{"compound": "intermetallic TiNb2Ga4", "space_group": "I4/mmm, No. 139", "method": "HSE06", "density of states within about 0.4 eV of the Fermi level [states/eV per atom]": 0.274}